With r²SCAN+U, we obtain for NaNpF6 (Fm-3m) an E_above_hull of 0.0 meV/atom and a calculated density of 3.79 g cm⁻³. Calculations on the FeMgF₄ (110) surface (Cmmm) (F termination above Mg, from the bulk band edges) with r²SCAN+U yield a surface electron affinity of 2.91 eV. With r²SCAN, we obtain for SrBa₂SeO₆ (Fm-3m) (at 300 K) a frequency ω at which the normalized cumulative κ_L reaches 50% of 87 cm^-1 and a frequency ω at which the normalized cumulative κ_L reaches 90% of 228 cm^-1. Calculations on the H-type lanthanum disilicate (010) surface (O termination above SiO, from the bulk band edges) with r²SCAN yield a surface IP of 7.17 eV. Calculations on MoV₄Hf (F-43m) with r²SCAN yield a heat of formation of -0.02 eV per atom. Calculations on Ti5Nb2O14 (Cmmm) with r²SCAN+U yield a volume per atom of 10.9 Å³/atom. Calculations on SnCdCu₂Se₂S₂ (C2) with r²SCAN yield a shear modulus of 24 GPa and a Young's modulus of 64 GPa. Calculations on InTl₂Fr (P2₁/m) with r²SCAN yield a volume per atom of 38.5 Å³/atom. Calculations on conduction-band electrons in GaAg₂BS₄ (I-4) with HSE06+SOC yield a maximum power factor divided by relaxation time at 900 K with a Seebeck coefficient magnitude of at least 100 μV/K of 9.6 ×10¹⁰ W/(m K² s). Calculations on La3Ir (Pnma) with r²SCAN yield a d ln M/d ln V of 2.42 and a bulk modulus under hydrostatic loading of 36.9 GPa. Calculations on TiAg₂Li₂S₄ (I-42m) with r²SCAN yield an E_above_hull of 8 meV/atom, a cohesive energy E_c of 3.89 eV per atom and a calculated density of 3.55 g cm⁻³. With r²SCAN+rVV10, we obtain for the C₁₀H₁₂Co₂N₂O₁₀ (010) surface (P2₁/c) (half a plane of H termination above half a plane of CN, half a plane of CH, half a plane of CH, H, half a plane of CN, H, C, O, O, half a plane of H and C) a shift of the outer H atoms toward the vacuum, relative to the slab midplane of 0.38 angstrom. With HSEsol+SOC, we obtain for 2H-tantalum(IV) sulfide (P6₃/mmc) (-1.2% uniaxial strain along [1-100]) a computed energy gap of 0.00 eV. Calculations on Cu₂Pd₃Zr₂ (C2/m) with r²SCAN yield an elastic modulus c11 of 258 GPa, an elastic modulus c12 of 123 GPa, an elastic modulus c13 of 109 GPa, an elastic modulus c22 of 206 GPa, an elastic modulus c23 of 156 GPa and an elastic modulus c33 of 191 GPa. With r²SCAN, we obtain for SnVNb₁₄ (P4/mmm) a density of states at the Fermi level with spin-orbit coupling of 1.12 per eV per atom. Calculations on Ta6NbRu2 (C2/m) with r²SCAN yield an unscreened Drude plasma energy of 5.00 eV, a smallest eigenvalue of the unscreened plasma frequency tensor of 4.67 eV, a lowest plasmon frequency of 15.61 eV, a plasmonic FOM (−Re ε/Im ε) at 633 nm of 0.09, a percentage of solar radiation absorbed by an opaque slab of 35 % and a daylight transmittance of a 10 nm film of 15 %. With r²SCAN with HSE06 band edges, we obtain for a RhSb/ZnO(000-1) Schottky junction (remark: this method failed its lab check) a Schottky barrier Φ_n of 0.67 eV and a Schottky barrier Φ_p of 1.83 eV. Calculations on MgZr2Al3 (R-3m) with r²SCAN yield a magnesium electric field gradient (V_zz) of 0.45 ×10²¹ V/m², a Mg-site field-gradient asymmetry parameter of 0.00, a Mg quadrupolar coupling magnitude of 2.18 MHz, a highest pure quadrupole resonance frequency of magnesium of 0.654 MHz, a zirconium electric field gradient (V_zz) of -1.29 ×10²¹ V/m² and a Zr-site field-gradient asymmetry parameter of 0.00. Calculations on half-Heusler TaRuSb(110) covered by tetragonal Sr₂Nb₅O₉(001) with r²SCAN+rVV10 with HSE06 band edges (remark: this method failed a lab check: a barrier's change between two metals on one substrate) yield a Schottky barrier Φ_n of 0.89 eV and a Schottky barrier Φ_p of 0.36 eV. With r²SCAN, we obtain for a sulfur–vacancy defect pair (S_O–V_O) in ZnO (zinc(II) oxide) a lowest energy found at a separation of 4.56 Å relative to the nearest-neighbor pair (charge state +2) of 0.12 eV. Calculations on C6H16I4N2Pb (P21/c) with r²SCAN+rVV10 yield an elastic modulus c44 of 6.3 GPa, an elastic modulus c55 of 6.5 GPa, an elastic modulus c66 of 2.9 GPa, an elastic modulus c15 of 4.1 GPa, an elastic modulus c25 of -1.2 GPa and an elastic modulus c35 of -0.9 GPa. With r²SCAN+SOC, we obtain for In₂CdF₄ (I4/mmm) a SOC-corrected r2SCAN band gap of 0.92 eV. Calculations on AlRu₂YC (Cmcm) with r²SCAN yield an aluminum electric field gradient (V_zz) of 1.85 ×10²¹ V/m², an Al-site field-gradient asymmetry parameter of 0.32, an Al quadrupolar coupling magnitude of 6.55 MHz, a highest pure quadrupole resonance frequency of aluminum of 1.93 MHz, a carbon electric field gradient (V_zz) of -3.14 ×10²¹ V/m² and a C-site field-gradient asymmetry parameter of 0.20. With r²SCAN, we obtain for PdGeTe (Pca21) a real dielectric function ε_1(633 nm) of 6.1 and an imaginary permittivity ε″ at 633 nm of 32.